We ran r2SCAN meta-GGA on K4YAc3O8 (R-3m) and found that its zz component of the Y electric-field-gradient tensor in its principal axis system is 6.13 ×10²¹ V/m², its EFG asymmetry (Y) is 0.00, its zz component of the Ac electric-field-gradient tensor in its principal axis system is 48.9 ×10²¹ V/m² and its EFG asymmetry (Ac) is 0.42.
When Mo2NbTa (Pm, #6) is calculated with PET-OMat-S (machine-learned potential), the lowest q = 0 optical phonon frequency ν_opt (minus sign if imaginary) is 139.7 cm⁻¹.
We ran r2SCAN + spin-orbit coupling on YAsOSe2 (P4/nmm, #129) (remark: The undoped crystal's own electrons and holes change the coefficient by 10 μV/K or more up to 10¹⁸ per cm³ at 300 K, up to 10¹⁹ at 600 K and up to 10²⁰ at 900 K, and the second set's often at heavier doping and lower temperature too. Those values, of which some even have their sign reversed, hang on the gap, and on giving electrons and holes the same relaxation time. r2SCAN usually makes a gap too narrow) and found that its intrinsic Seebeck coefficient at 300 K with DOS scattering is 222 uV/K.
When SnSO4 (Pnma, #62) is calculated with r2SCAN+rVV10 shifted to the HSE06 gap, the static refractive index n(0) is 1.86, the optical dielectric constant is 3.46, the refractive index n (λ = 589 nm) is 1.89, the double refraction at long wavelengths is 0.033, the optical anisotropy Δn (589 nm) is 0.038 and the Abbe value is 35.
When the (111) surface of L12 ZrAl3 (Pm-3m) (ending in ZrAl3 over ZrAl3) is calculated with r2SCAN meta-GGA, the Δz of surface Al (positive away from the slab center) is 0.20 Å and the Δz of surface Zr (positive away from the slab center) is -0.10 Å.
When IrGa2Sn (Cmcm) is calculated with r2SCAN meta-GGA, the ε2^inter(3 eV) is 17 and the ε2^inter(5 eV) is 13.
When Cd3Se4 (P-421m) is calculated with r2SCAN+rVV10, the crystal density is 5.84 g/cm^3 and the atomisation energy per atom is 2.67 eV/atom.
When Sc3S4 (I-43d, #220) is calculated with r2SCAN meta-GGA, the enthalpy of formation is -2.01 eV/atom.
We ran optPBE-vdW on AgMgCsTe2 (Cmme, #67) and found that its volume per atom is 37.2 Å³/atom.
We ran r2SCAN meta-GGA on Mg3Rh2Cu3 (Pmmm) and found that its g(EF) is 0.26 per eV per atom.
When ZnCo3O7 (R-3) (at 600 K) is calculated with r2SCAN+U, the median mean free path of heat-carrying phonons is 40 nm, the median vg of heat-carrying phonons is 3.8 km s⁻¹ and the median relaxation time τ of the heat carriers is 10 ps.
When Rh4La2Sb3As (P-4m2, #115) is calculated with r2SCAN meta-GGA, the g(EF) is 0.53 per eV per atom.
When TlCuTe2 (I-42d, #122) is calculated with r2SCAN meta-GGA, the lowest q = 0 optical phonon frequency ν_opt (minus sign if imaginary) is 37.94 cm⁻¹.
We ran r2SCAN+rVV10 on Cr2CoCuTe6 (P3m1, #156) (remark: the magnetic order is undecided) and found that its total magnetic moment per atom is 0.55 μB/atom.
We ran r2SCAN meta-GGA on MgAlO5P (P21/c, #14) and found that its magnitude of the Al quadrupole coupling constant is 5.67 MHz, its maximum aluminum nuclear quadrupole resonance (NQR) frequency is 1.67 MHz, its zz component of the P electric-field-gradient tensor in its principal axis system is 1.61 ×10²¹ V/m² and its EFG asymmetry (P) is 0.03.
When La2GeSi2 (Cmcm, #63) is calculated with r2SCAN meta-GGA, the La 5d contribution to N(EF) in states per eV per La atom is 0.62, the La 4f contribution to N(EF) in states per eV per La atom is 0.11, the Ge 4s contribution to N(EF) in states per eV per Ge atom is 0.052, the Ge 4p contribution to N(EF) in states per eV per Ge atom is 0.31 and the Si 3p contribution to N(EF) in states per eV per Si atom is 0.18.
We ran BEEF-vdW on CuW4MoTa6 (Imm2, #44) and found that its density of electronic states g(E) within roughly 0.4 eV on either side of the Fermi level is 0.786 states/eV per atom.
We ran r2SCAN meta-GGA on AlB2-type YB2 (at 300 K) and found that its 3rd-order/2nd-order force ratio in percent for thermal displacements with classical statistics is 13, its percent of heat-carrying phonon scattering due to four-phonon processes is 6 and its percentage contribution of tunneling to thermal conductivity is 0.00.
When W5Ti4 (I4/mmm, #139) is calculated with HSE06 hybrid DFT, the density of electronic states g(E) within roughly 0.2 eV on either side of the Fermi level is 0.869 states/eV per atom.
When Ga3PdRu2 (Cmmm, #65) is calculated with r2SCAN meta-GGA, the free-carrier plasma energy without interband screening is 4.74 eV, the minimum principal-axis bare plasma energy ħω_p,min is 4.01 eV, the position of the lowest plasmon resonance is 19.22 eV, the solar absorptivity of the opaque material is 48 %, the visible light transmission (VLT) through a 10 nm film is 24 % and the hyperbolic bandwidth is 0.00 eV.
When Rh5Sc4Y (P4/mmm, #123) is calculated with r2SCAN meta-GGA, the elastic constant C11 is 225 GPa, the elastic constant C12 is 91.5 GPa, the elastic constant C13 is 110 GPa, the elastic constant C33 is 213 GPa, the elastic constant C44 is 51.5 GPa and the elastic constant C66 is 50.8 GPa.
We ran PBEsol+U on Nb3SiP6O24 (R3, #146) (remark: has imaginary modes; without LO-TO splitting) and found that its highest-frequency Γ mode without LO–TO splitting is 1283 cm⁻¹.
When Zn2BeCdS4 (R3m, #160) is calculated with mTASK, the calculated VBM–CBM gap is 3.61 eV.
We ran r2SCAN meta-GGA on UNaO4 (R-3m, #166) (+1.2% biaxial strain in the (0001) plane) and found that its lowest q = 0 optical phonon frequency ν_opt (minus sign if imaginary) is 120.2 cm⁻¹.
When antiperovskite PbSr3O (Pm-3m, #221) (+2% biaxial strain in the (110) plane) is calculated with PBEsol+D3(BJ), the lowest q = 0 optical phonon frequency ν_opt (minus sign if imaginary) is 65.27 cm⁻¹.
When Ca3Ge3Si (C2/m) is calculated with r2SCAN meta-GGA, the average atomic basin volume of calcium from Bader analysis is 14.9 Å^3, the average atomic basin volume of germanium from Bader analysis is 31.0 Å^3 and the average atomic basin volume of silicon from Bader analysis is 23.2 Å^3.
When the (11-20) surface of CaBSi (P-6m2) (8.8 Å film) is calculated with r2SCAN+rVV10 (remark: doubtful), the density of electronic states g(E) within roughly 0.2 eV on either side of the Fermi level is 0.358 states/eV per atom.
When Hg3Tl2Te4 (C2/c, #15) is calculated with r2SCAN+rVV10, the elastic constant C44 is 20.6 GPa, the elastic constant C55 is 10.1 GPa, the elastic constant C66 is 18.2 GPa, the elastic constant C15 is 2.4 GPa, the elastic constant C25 is 2.9 GPa and the elastic constant C35 is -0.3 GPa.
When recoil-free γ-ray resonance absorption by iridium-193 in Ir3Rh3Cr2 (P-6m2, #187) is calculated with r2SCAN meta-GGA, the δ(Ir) relative to metallic Ir is 0.84 mm/s.
We ran HSE06+BSE on C5FeS5 (C2/c, #15) and found that its lowest bright exciton energy is 2.006 eV.
We ran r2SCAN meta-GGA on TcOsLi4O6 (C2, #5) and found that its total magnetic moment per atom is 0.00 μB/atom.
When AuPd2La (P4/mmm, #123) is calculated with r2SCAN meta-GGA, the lowest q = 0 optical phonon frequency ν_opt (minus sign if imaginary) is 68.83 cm⁻¹.